Simulation summary

Calculations on TaS2 in Pa-3 with rev-vdW-DF2 yield a volume of the conventional unit cell (12 atoms) of 221.9 Å³ and a volume per atom of 18.49 Å³. Calculations on trigonal Ba3SrFe2Se9 in P3m1, No. 156 with PET-OMat-S (machine-learned potential) (remark: not the ground state) yield a volume of the conventional unit cell of 453.8 Å³, a number of formula units Z of 1 and a volume per atom of 30.25 Å³. Calculations on orthorhombic Al3GaC2O2 in Fmm2, No. 42 with SevenNet-l3i5 (machine-learned potential) yield a volume of the conventional unit cell (32 atoms) of 376.0 Å³. Calculations on NiAg4Sn4 in P-6m2 with r2SCAN yield a volume of the conventional unit cell (9 atoms) of 188.6 Å³ and a volume per atom of 20.96 Å³.